Crystal	Symmetry	Functional	Maximum squared thickness-shear coupling factor [%]	Maximum e_31,f [C/m²]	Maximum thin-film energy harvesting figure of merit [GPa]
Sc3GaO6	Cmc21	r2SCAN meta-GGA	3.4	0.67	3.0
Cs4Cu3F10	C2	r²SCAN and HSE06	0.3	0.08	0.1
ZrV2O6	Cm	r²SCAN+U and HSE06	8.4	2.36	13.3
CaBr2·6H2O	P321	r²SCAN+rVV10 and r²SCAN	0.1	0.04	0.04